Simulation summary

At the RPBE level, the (210) surface of TiCuSi [Pnma] (remark: on (210), N next to Ti, H to Cu, Si and Ti) shows an energy of NH3's fragments side by side in RPBE of -0.31 eV.